vdW-DF3-opt1 gives BaCu2GaS4 (I-42m) a conventional cell volume of 328.9 Å³, a number of formula units Z of 2 and a volume per atom of 20.56 Å³. r2SCAN predicts that Cs2RbYH5F (I4mm) has a unit-cell volume of 468.0 Å³ and a number of atoms in the cell of 20. Stillinger-Weber (force field) gives Zn2SeTe (P2) (remark: doubtful: it relaxed to a cell whose proportions differ from the given one's by over 8%) a unit cell volume of 291.2 Å³ and a number of atoms in the cell of 12. PBEsol gives SrZnAg (P-6m2) a volume of the conventional unit cell (Z = 1) of 75.12 Å³ and a volume per atom of 25.04 Å³. PET-OMat-S (machine-learned potential) gives RuNi2Pt2Pd (P4/mmm) a unit cell volume of 82.23 Å³ and a number of formula units Z of 1. r2SCAN predicts that Sr2ZnAsSb (Cmc21) has a unit-cell volume of 603.4 Å³ and a number of atoms in the cell of 20. r2SCAN gives TlSb2 (P6/mmm) a volume of the conventional unit cell of 87.02 Å³ and a number of formula units Z of 1. r2SCAN gives Rb2SrBeH6 (P-1) a unit cell volume (Z = 4) of 689.6 Å³. MACE-MPA-0 (machine-learned potential) gives Sr2AlNbO6 (P4/mmm) a cell volume V of 123.0 Å³ and a number of atoms in the cell of 10. r2SCAN+rVV10 predicts that Tl2AsHSe4 (P1) has a volume of the conventional unit cell of 208.2 Å³ and a number of atoms in the cell of 8. PBEsol+SOC gives HfSiO4 (I41/amd) a cell volume V of 258.3 Å³, a number of formula units Z of 4 and a volume per atom of 10.76 Å³. r2SCAN+rVV10 predicts that Mg3SeS2 (Immm) has a unit cell volume (Z = 2) of 220.9 Å³. PBE+U gives Gd2Ni5B4 (C2/m) a unit cell volume of 266.9 Å³ and a number of atoms in the cell of 22. PET-OMat-S (machine-learned potential) predicts that Co3CuAl2 (P4mm) has a unit-cell volume of 70.57 Å³ and a number of atoms in the cell of 6. r2SCAN gives BaNb3O6 (R3m) (remark: doubtful: this method may have relaxed the cell to another structure than the given one) a conventional cell volume (hexagonal axes) of 372.6 Å³, a number of formula units Z of 3 and a volume per atom of 12.42 Å³. PBEsol gives EuSrTi2O6 (I-42m) a cell volume of 233.5 Å³, a number of atoms in the cell of 20 and a volume per atom of 11.67 Å³. PBE gives ScGaN2 (P3m1) a cell volume of 127.9 Å³ and a number of formula units Z of 3. r2SCAN predicts that Y6Zn3Si2Ge (C2/m) has a volume of the conventional unit cell (24 atoms) of 528.8 Å³. PET-OMat-S (machine-learned potential) predicts that Ba6Sr5Mg (C2/m) has a cell volume (Z = 2) of 1352 Å³ and a volume per atom of 56.34 Å³. r2SCAN gives Na2Sc2Si3O10 (P-1) a volume of the conventional unit cell of 801.0 Å³ and a number of atoms in the cell of 68. PET-OMAD-S (machine-learned potential) predicts that BeSe (P42/mnm) has a unit-cell volume of 141.6 Å³, a number of formula units Z of 4 and a volume per atom of 17.70 Å³. PBEsol predicts that Cs2NaAgF6 (Fm-3m) has a unit-cell volume (40 atoms) of 687.9 Å³. r2SCAN gives BiNbO4 (C2/c) a conventional cell volume of 334.6 Å³ and a number of formula units Z of 4. r2SCAN+rVV10 gives PtTe (R-3m) a volume of the unit cell (hexagonal axes, Z = 6) of 275.0 Å³.